First-principles data

BaNO3Cl (Pnma), S_Cl center / r2SCAN with HSE06 band edges / emission linewidth at room temperature for hole capture by the -1 charge state 0.57 eV
orthorhombic ScLaO3, Pr_La center, in the growth that favours it most / r2SCAN with HSE06 band edges / ΔHf (EF = E_VBM + Eg/2) -0.02 eV